{"compound": "La3Pt2NiIn3", "space_group": "P-62m", "method": "r2SCAN+rVV10", "volume of the unit cell [Å³]": 207.8, "number of atoms in the cell": 9}
{"compound": "HfTiZnGa", "space_group": "I-4m2", "method": "LDA", "volume of the unit cell [Å³]": 125.8, "number of atoms in the cell": 8}
{"compound": "Sb(BF4)F4", "space_group": "P21/c", "method": "r2SCAN", "cell volume V (Z = 4) [Å³]": 596.4, "volume per atom [Å³]": 14.91}
{"compound": "BaPbZr2O6", "space_group": "Pmm2", "method": "PBEsol", "volume of the conventional unit cell (10 atoms) [Å³]": 145.7}
{"compound": "lanthanum scandate (LaScO3)", "space_group": "R-3", "method": "HSE06", "cell volume (hexagonal axes) [Å³]": 429.4, "number of atoms in the cell": 30, "volume per atom [Å³]": 14.31}
{"compound": "PdNiGe", "space_group": "P4/nmm", "method": "PBEsol", "unit cell volume (Z = 2) [Å³]": 79.67}
{"compound": "SiC", "space_group": "I-4", "method": "PBEsol", "volume of the unit cell (20 atoms) [Å³]": 214.3}
{"compound": "Y2Ni4AlGe3", "space_group": "P-4m2", "method": "PBEsol", "unit-cell volume [Å³]": 154.9, "number of atoms in the cell": 10}